Calculated properties

Within AMSET without the carriers' screening of phonons (r²SCAN's bands fitted to HSE06's, with spin-orbit coupling), ZrSnTe₃ (Fddd) (temperature: 600, bands: hse06, carriers: holes, doping: 19) is found to have a (S²σ)_max for hole doping along the highest-PF axis (AMSET, T = 600 K) of 20.7 μW/(cm K²), a ratio of the maximum p-type power factor along the best axis to the worst-axis power factor at the same carrier concentration (AMSET, 600 K) of 2.7 and a figure of merit zT at 600 K and optimal hole doping, using an assumed value of κ_l of 0.67.